DFT results

Compound  Symmetry  Method  ωp [eV]  rms band velocity at the Fermi level [×10⁵ m/s]  ρλ [×10⁻¹⁶ Ω m²]  Plasma frequency along the direction where it is lowest [eV]  Maximum plasma frequency [eV]  Electrical resistivity times electron mean free path (ρ·λ) for transport along the best axis [×10⁻¹⁶ Ω m²]
NiCrN2  I-42d  DFT (r2SCAN)  2.79  3.25  22.2  2.73  2.92  20.6
SnCu₃O₄  #121  r2SCAN+U  0.78  1.31  130  0.62  0.84  109
Pd₁₂NbCa₃  #123  DFT (r2SCAN)  3.06  3.50  21.7  3.05  3.10  20.8
Nb2CoAl3  P63/mmc  DFT (r2SCAN)  2.27  2.09  22.0  2.22  2.37  21.9